{"compound": "(110)-oriented LiZrRhSn surface", "space_group": "F4̄3m", "system": "9.0 Å film", "method": "r2SCAN+rVV10", "surface electron affinity (EA) [eV]": 3.20}
{"compound": "(101)-oriented chalcopyrite-type CuPN₂ surface", "system": "top layer a half-occupied layer of Cu, then N, from the bulk band edges", "method": "HSE06 hybrid DFT", "surface electron affinity (EA) [eV]": 3.11}
{"compound": "TiO(SO4)", "space_group": "C2/c", "system": "(021) surface, ending in O (out of TiO) over half a plane of O, S (out of O2S), 2 O, O, Ti, O, half a plane of O and S, from the bulk band edges", "method": "HSE06 hybrid DFT", "surface electron affinity (EA) [eV]": 6.84}
{"compound": "Rb₂PBr₅", "system": "film, in (100) orientation,, about 12 Å thick (on the ordered crystal's own axes)", "method": "GGA-PBEsol", "electron affinity (EA) [eV]": 3.50}
{"compound": "(201̄)-oriented Y₂SnTe₄ surface", "space_group": "C2/m", "system": "top layer Te, then Y, from the bulk band edges", "method": "r2SCAN+rVV10", "surface electron affinity (EA) [eV]": 4.18}
{"compound": "(101̄0)-oriented NH₄In(HPO₃)₂ surface", "space_group": "P6₃mc", "system": "top layer O, then HP (out of NH₂InP), 2 O, 2 H, NHIn (out of NH₂InP), O, 2 O, H and H₂P₂, from the bulk band edges", "method": "HSE06 hybrid DFT", "surface electron affinity (EA) [eV]": 3.39}
{"compound": "(011̄)-oriented BaSr₃Co₄O₁₂ surface", "space_group": "P1", "system": "top layer 2 Sr, then 2 O, from the bulk band edges", "method": "r2SCAN+U", "surface electron affinity (EA) [eV]": 3.15}
{"compound": "(010)-oriented TaNbO₅ surface", "space_group": "P2₁/m", "system": "7.7 Å film", "method": "GGA-PBEsol", "surface electron affinity (EA) [eV]": 4.09}